{"formula": "Y3Ga4Se", "sg": "#166", "xc": "r2SCAN", "density [g/cc]": 5.99, "formation energy ΔEcp relative to the most competing phases [meV atom⁻¹]": 7, "cohesion energy [eV atom⁻¹]": 4.40, "DOS(EF) [per eV per atom]": 0.31}
{"formula": "NiAgAu4", "sg": "#123", "xc": "r2SCAN", "density [g/cc]": 16.2}
{"formula": "Mg4In5Bi", "sg": "Pmmm", "xc": "r2SCAN", "remark": "elastically unstable", "density [g/cc]": 6.01}
{"formula": "amorphous aluminum silicon yttrium oxide (Al0.68Si0.27Y0.05O1.635)", "xc": "a learned potential", "density [g/cc]": 2.855, "number density [atoms/nm³]": 80.154, "average cation coordination number": 4.394}